With r²SCAN+rVV10, we obtain for Ag2 Br9 Cs3 Pb1 (P-3m1, no. 164) a mean Bader charge (Cs) of 0.87 e, a mean Bader charge (Ag) of 0.63 e, a mean Bader charge (Pb) of 1.23 e and a mean Bader charge (Br) of -0.56 e. Calculations on Hf6 Ir5 Ni1 (Immm, no. 71) with r2SCAN yield a mean Bader charge (Hf) of 1.72 e, a mean Bader charge (Ni) of -1.09 e and a mean Bader charge (Ir) of -1.84 e. With r²SCAN+U, we obtain for Cd1 Cl8 Li2 Pu1 (P2/m, no. 10) a mean Bader charge (Li) of 0.92 e, a mean Bader charge (Cd) of 1.24 e, a mean Bader charge (Pu) of 2.31 e and a mean Bader charge (Cl) of -0.67 e. Calculations on Co1 Pd3 (I4/mmm, no. 139) with r2SCAN yield a mean Bader charge (Co) of 0.60 e and a mean Bader charge (Pd) of -0.20 e. With r2SCAN, we obtain for Al7 Hf1 Mn5 (Imm2, no. 44) a mean Bader charge (Hf) of 1.42 e, a mean Bader charge (Mn) of -1.04 e and a mean Bader charge (Al) of 0.54 e. With r²SCAN+U+rVV10, we obtain for Cl17 Mo6 P1 (Imm2, no. 44) a mean Bader charge (Mo) of 1.68 e, a mean Bader charge (P) of -1.09 e and a mean Bader charge (Cl) of -0.53 e. Calculations on Ce1 O4 Rb2 Sr1 (P2/m, no. 10) with r2SCAN yield a mean Bader charge (Rb) of 0.81 e, a mean Bader charge (Sr) of 1.56 e, a mean Bader charge (Ce) of 2.26 e and a mean Bader charge (O) of -1.36 e. Calculations on Cs1 Mo1 Na1 S4 (P2<sub>1</sub>/m, no. 11) with r²SCAN+rVV10 yield a mean Bader charge (Cs) of 0.84 e, a mean Bader charge (Na) of 0.88 e, a mean Bader charge (Mo) of 1.61 e and a mean Bader charge (S) of -0.83 e. Calculations on Al1 Co2 U2 (P4/mbm, no. 127) with r2SCAN yield a mean Bader charge (U) of 0.97 e, a mean Bader charge (Co) of -1.24 e and a mean Bader charge (Al) of 0.53 e. Calculations on O1 Pu1 Sb1 Se2 (P4/nmm, no. 129) with r²SCAN+rVV10 yield a mean Bader charge (Pu) of 2.08 e, a mean Bader charge (Sb) of 0.92 e, a mean Bader charge (O) of -1.30 e and a mean Bader charge (Se) of -0.85 e. With r²SCAN+rVV10, we obtain for As3 Sr3 Zn1 (Cmce, no. 64) a mean Bader charge (Sr) of 1.42 e, a mean Bader charge (Zn) of 0.31 e and a mean Bader charge (As) of -1.52 e. With r²SCAN+rVV10, we obtain for C<sub>14</sub>H<sub>18</sub>Cl<sub>2</sub>N<sub>2</sub>Pd (P-1, no. 2) a mean Bader charge (N) of -1.27 e, a mean Bader charge (H) of 0.06 e, a mean Bader charge (Pd) of 0.74 e, a mean Bader charge (C) of 0.13 e and a mean Bader charge (Cl) of -0.57 e. With r²SCAN+rVV10, we obtain for Ba3Sc2S6 (I4/mmm) a mean Bader charge (Ba) of 1.51 e, a mean Bader charge (Sc) of 1.81 e and a mean Bader charge (S) of -1.36 e. With r2SCAN, we obtain for Li1 S5 Sr2 U1 (Cmc2<sub>1</sub>, no. 36) a mean Bader charge (Li) of 0.88 e, a mean Bader charge (Sr) of 1.55 e, a mean Bader charge (U) of 2.15 e and a mean Bader charge (S) of -1.23 e. Calculations on LiTiP2O7 (P21) with r²SCAN+U yield a mean Bader charge (Li) of 0.92 e, a mean Bader charge (Ti) of 2.17 e, a mean Bader charge (P) of 3.89 e and a mean Bader charge (O) of -1.55 e. Calculations on Cs2 F6 Ir1 Na1 (R-3m, no. 166) with r2SCAN yield a mean Bader charge (Cs) of 0.93 e, a mean Bader charge (Na) of 0.90 e, a mean Bader charge (Ir) of 1.68 e and a mean Bader charge (F) of -0.74 e.